GFN1-xTB (tight binding) predicts that Ge₃Si₅ in Amm2, No. 38 has a conventional cell volume of 365.0 Å³ and a number of formula units Z of 2. DFT (PBEsol) gives CdZnTe₂ in P4/mmm, No. 123 a unit-cell volume (4 atoms) of 99.33 Å³. DFT (PBEsol) gives Mg₂Hg₂BeZn₃S₈ in Pm, No. 6 a unit cell volume of 332.8 Å³ and a number of atoms in the cell of 16. r2SCAN+D3(BJ) gives Sc₄AgCu₂Ga in R3̄m, No. 166 a cell volume (hexagonal axes, Z = 3) of 427.5 Å³. r2SCAN+U predicts that KCr(CO₃)(PO₄) in P2₁, No. 4 has a conventional cell volume (22 atoms) of 286.7 Å³ and a volume per atom of 13.03 Å³. r2SCAN+rVV10 gives GeV₂S₅ in P1̄, No. 2 a unit cell volume of 590.1 Å³ and a number of atoms in the cell of 32. r2SCAN meta-GGA gives LaCuSn₂ in P4/nmm, No. 129 a volume of the unit cell (8 atoms) of 203.4 Å³. SevenNet-l3i5 (machine-learned potential) predicts that RuCoSi₄ in P4/mmm, No. 123 (remark: doubtful: it relaxed to a cell whose proportions differ from the given one's by over 8%) has a cell volume (6 atoms) of 83.14 Å³. r2SCAN meta-GGA gives La4Sb3 in I-43d a volume of the conventional unit cell of 919.5 Å³ and a number of formula units Z of 4. r2SCAN meta-GGA predicts that CaBe₂AsP in Pnma, No. 62 has a cell volume (20 atoms) of 325.4 Å³ and a volume per atom of 16.27 Å³. rev-vdW-DF2 gives AgBiP₂S₆ in P1̄, No. 2 a cell volume of 440.0 Å³ and a number of formula units Z of 2. r2SCAN+rVV10 predicts that CsPaO3 in Cmmm has a cell volume (20 atoms) of 367.4 Å³. r2SCAN meta-GGA gives Y₃As₂Bi in P3̄m1, No. 164 a cell volume V of 160.8 Å³ and a number of formula units Z of 1. PET-OMat-S (machine-learned potential) predicts that Sn₂Ge₃SSe₄ in R3m, No. 160 has a volume of the unit cell (hexagonal axes, 30 atoms) of 752.2 Å³. DFT-LDA predicts that L10 MnGa has a cell volume (Z = 1) of 24.82 Å³. vdW-DF-cx predicts that layered LiTiS2 in P-3m1 has a unit-cell volume (Z = 1) of 62.92 Å³ and a volume per atom of 15.73 Å³.